First-principles data

Task: estimate the DFT (r2SCAN) result for Sc2Ni2Be (C2/c).
Answer: resistivity times mean free path along worst axis 23.6 ×10⁻¹⁶ Ω m²